Calculated properties

| formula | symmetry | case | method | result |
|---|---|---|---|---|
| Pb2TaRuO6 | R-3 | - | DFT (PBEsol) | calculated band gap E_g 0.00 eV |
| La4 Pd1 Zn3 | P4/mmm | - | r2SCAN meta-GGA | imaginary dielectric function ε_2 (interband only) at 0.5 eV 62; imaginary dielectric function ε_2 (interband only) at 0.75 eV 53; imaginary dielectric function ε_2 (interband only) at 1 eV 36; imaginary dielectric function ε_2 (interband only) at 1.25 eV 25; imaginary dielectric function ε_2 (interband only) at 1.5 eV 23; imaginary dielectric function ε_2 (interband only) at 2 eV 18 |
| K2YbMgBi2 | P-4m2 | at 600 K | r2SCAN+rVV10 | frequency at 50% cumulative lattice thermal conductivity for 100 nm grains 27 cm⁻¹; frequency at 90% cumulative lattice thermal conductivity for 100 nm grains 63 cm⁻¹ |
| La2 O7 Pa2 | Fd-3m | - | r2SCAN meta-GGA | bulk elastic modulus 158 GPa |
| Co1 Fe8 Ni1 | P3m1 | - | DFT (PBEsol) | electronic DOS in a window of about ±0.4 eV centered on the Fermi energy 1.307 states/eV per atom; spin polarization P close to the Fermi level -1.66 %; maximum local spin moment 1.384 Bohr magnetons |
| Au1 Ba2 Pt1 | Amm2 | - | DFT (PBEsol) | lowest ω_opt(Γ) (< 0 if imaginary) 53.28 cm⁻¹ |
| Rh3B2 | R-3c | - | r2SCAN meta-GGA | optical dielectric constant (real part, 633 nm) -6.5; imaginary part of the relative permittivity at 633 nm 13 |
| Hf2Pd2Au2InAl | P-4m2 | - | r2SCAN meta-GGA | single-crystal elastic constant C11 214 GPa; single-crystal elastic constant C12 106 GPa; single-crystal elastic constant C13 150 GPa; single-crystal elastic constant C33 171 GPa; single-crystal elastic constant C44 55.5 GPa; single-crystal elastic constant C66 10.2 GPa |